crystal & symmetry & system & functional & remark & result \\
\hline
antifluorite Rh2P(100) on a cubic ErSb(100) substrate & - & - & r2SCAN+rVV10 & - & separation work 3.04 J/m^2; shortest interfacial contact distance 2.55 angstrom; contact potential difference (CPD) 0.53 eV \\
cubic Cu3N & - & - & PET-OMat-S (machine-learned potential) & - & longitudinal wave velocity of the polycrystalline aggregate 5.326 km s⁻¹; polycrystalline transverse sound velocity 2.507 km s⁻¹; θD^el 349.8 K \\
CsSmS2 & P63/mmc & electrons in the conduction band & r2SCAN + SOC & - & Seebeck coefficient at 300 K and a carrier concentration of 1e+18 cm⁻³ -522 μV K⁻¹; Seebeck coefficient at 300 K and a carrier concentration of 1e+19 cm⁻³ -325 μV K⁻¹; Seebeck coefficient at 300 K and a carrier concentration of 1e+20 cm⁻³ -146 μV K⁻¹; Seebeck coefficient at 300 K and a carrier concentration of 1e+21 cm⁻³ -35 μV K⁻¹ \\
Cs3YBi2S6 & C2/m & - & r2SCAN + SOC & - & valence-band spin splitting 0.00 meV; k-linear spin-splitting coefficient of the valence band 0.00 eV Å; conduction-band spin splitting 0.00 meV; conduction-band spin-splitting coefficient α 0.00 eV Å \\
Sr2AuAs2 & C2/m & - & r2SCAN+rVV10 & - & reflectance at 450 nm 41 %; reflectance at 550 nm 38 %; reflectance at 633 nm 39 %; reflectance at 650 nm 39 % \\
Ba9Al4 & I4/m & - & r²SCAN & - & d ln M/d ln V 4.92; inverse volume compressibility 16.2 GPa \\
TiIrCuAl5 & P3m1 & - & GGA-PBEsol & - & formation energy per atom -0.42 eV atom⁻¹ \\
BaLaAgS3 & Pnma & - & r2SCAN+rVV10 & - & Vzz at the La nucleus -3.39 ×10²¹ V/m²; quadrupole asymmetry parameter for lanthanum 0.94; magnitude of the La quadrupole coupling constant 16.9 MHz; frequency of the uppermost La NQR line 3.28 MHz \\
TaNbTe4 & P-6m2 & - & r2SCAN+rVV10 & - & Ta–Te nearest-neighbor distance 2.80 angstrom; Nb–Te nearest-neighbor distance 2.81 angstrom \\
W2MoS6 & P3m1 & - & r2SCAN+rVV10 & - & volume 18.7 Å³/atom \\
InNbO4 & C2/m & electrons in the conduction band & r2SCAN + SOC & - & Seebeck coefficient at 600 K and a carrier concentration of 1e+18 cm⁻³ -780 μV K⁻¹; Seebeck coefficient at 600 K and a carrier concentration of 1e+19 cm⁻³ -582 μV K⁻¹; Seebeck coefficient at 600 K and a carrier concentration of 1e+20 cm⁻³ -383 μV K⁻¹; Seebeck coefficient at 600 K and a carrier concentration of 1e+21 cm⁻³ -184 μV K⁻¹ \\
Li6Mg3Zn & P21/m & - & r²SCAN & - & bare plasma frequency ωpl 5.44 eV; r.m.s. Fermi speed 7.42 ×10⁵ m/s; interconnect figure of merit ρλ 13.2 ×10⁻¹⁶ Ω m²; smallest principal plasma frequency 4.98 eV; plasma frequency along the direction where it is highest 5.91 eV; resistivity–mean free path product along the best axis 11.3 ×10⁻¹⁶ Ω m² \\
PuAu3 & Cmcm & - & r²SCAN & - & mass per unit volume 16.36 g/cc; formation energy with respect to competing phases 13 meV per atom; cohesion energy 3.91 eV atom⁻¹; electronic density of states at the Fermi level N(EF) 0.62 per eV per atom \\
BaSrMgP2 & Cmc21 & - & r2SCAN + SOC & - & valence-band spin splitting 27 meV; k-linear spin-splitting coefficient of the valence band 0.56 eV Å; conduction-band spin splitting 0.00 meV \\
Ba2SrSnSe3S & Pm & - & r²SCAN & - & formation energy per atom -1.87 eV atom⁻¹ \\
Ba4ZnN & I41/a & - & r²SCAN & - & product of resistivity and electron mean free path along the least favourable axis 867 ×10⁻¹⁶ Ω m²; charge-current spin polarization Pj 23 % \\
Sr2MgSbO6 & Fm-3m & - & r²SCAN & - & ε″ (interband, 3 eV) 0.03; ε″ (interband, 5 eV) 0.08 \\
YPtGe2 & Immm & - & r²SCAN & - & Fermi-level DOS including spin-orbit effects 0.26 per eV per atom \\
Hg3ZnSTe3 & R3m & strained +3.6% in shear between [11-20] and [0001] & GGA-PBEsol & doubtful: the gap is so narrow that the bands may be crossed or inverted & calculated smallest direct gap 0.073 eV \\
defect-spinel Al2S3 & - & Cl on the S site (ClS), Wyckoff position 16h (0, 0.01, 0.08) & r2SCAN with HSE06 band edges & - & transition level ε(1+/0) measured from the VBM 2.54 eV; transition level ε(1+/0) measured down from the CBM 0.05 eV \\
La9ScSn2 & P4/mmm & - & r²SCAN & - & calculated band gap 0.00 eV \\
Mg2Sc3TiS8 & R-3m & - & r²SCAN & - & E above hull 23 meV per atom; cohesion energy 5.07 eV atom⁻¹; mass per unit volume 2.73 g/cc \\
Ba2MnF6 & I4/mmm & - & r2SCAN+U & - & Pugh's ductility index (B/G) 2.40; longitudinal speed of sound 4.25 km s⁻¹; shear sound velocity 2.20 km s⁻¹; average elastic wave velocity vm 2.46 km s⁻¹; Debye temperature (ΘD) 292 K; lower limit of lattice thermal conductivity 0.77 W/m·K \\
Sr2Ti3O8 & C2/m & Cr on the Ti site (CrTi), Wyckoff position 4h (0, 0.27, 0.5) & r2SCAN with HSE06 band edges & - & transition level ε(2+/1+) measured from the VBM 1.50 eV; transition level ε(2+/1+) measured down from the CBM 2.99 eV; transition level ε(1+/0) measured from the VBM 2.00 eV; transition level ε(1+/0) measured down from the CBM 2.50 eV; transition level ε(0/1-) measured from the VBM 2.32 eV; transition level ε(0/1-) measured down from the CBM 2.17 eV \\
Ba4SnSiO8 & Pm & - & HSE & - & formation energy per atom -2.61 eV atom⁻¹ \\
tetragonal Zr3GeO8(001) on a hexagonal ZnO(10-10) substrate & - & - & r2SCAN+rVV10 & - & separation work 1.59 J/m^2; shortest interfacial contact distance 1.95 angstrom; interface dipole 0.596 eV \\
interface between Al(001) and K-terminated cubic perovskite-type KMgF3(001) & - & - & r2SCAN+rVV10 & the interface didn't stay intact; this method failed a lab check: a work of adhesion's change between two substrates & ideal work of separation (W_sep) 0.30 J/m^2; metal–substrate work of adhesion Wa (not exceeding 2σ_metal) 0.30 J/m^2; contact angle 138 degrees \\
rhombohedral V2O3 & - & -2% equibiaxial strain in (11-20) & r²SCAN & doubtful & lowest zone-center optical phonon frequency (negative if imaginary) 140.8 cm⁻¹ \\
Mg7Al & P-6m2 & - & r²SCAN & - & Mg–Mg nearest-neighbor distance 3.09 angstrom; Mg–Al nearest-neighbor distance 3.10 angstrom \\
monoclinic Ga2O3 & - & vacancy-F pair (VGa–FO) & HSE & another spin is within 0.1 eV & net spin moment at charge +1 3 μB \\
CsRb4F5 & C2/m & (100) slab, 5.8 Å thick layer & HSE & - & calculated band gap 5.00 eV \\
MgCdSeS & P3m1 & - & r2SCAN+rVV10 & - & spontaneous polarization 51.5 μC/cm2; barrier height for polarisation switching, upper bound 85.7 meV per atom; potential-well depth of the polar phase (upper limit) 85.7 meV per atom; upper bound on the theoretical polarization switching field 28.5 MV/cm; excess energy of the non-polar reference phase over the polar crystal 85.7 meV per atom \\